Simulation summary

DFT-r2SCAN gives Mn<sub>3</sub>CoRh<sub>2</sub>As<sub>3</sub> (Amm2) an electric field gradient V<sub>zz</sub> at Co of -0.85 ×10²¹ V/m², a (V<sub>xx</sub> − V<sub>yy</sub>)/V<sub>zz</sub> at the Co site of 0.17, an absolute value of the nuclear quadrupole coupling constant of cobalt of 8.59 MHz, a position of the highest-frequency peak in the cobalt NQR spectrum of 1.83 MHz, an electric field gradient V<sub>zz</sub> at Rh of 1.37 ×10²¹ V/m² and a (V<sub>xx</sub> − V<sub>yy</sub>)/V<sub>zz</sub> at the Rh site of 0.62.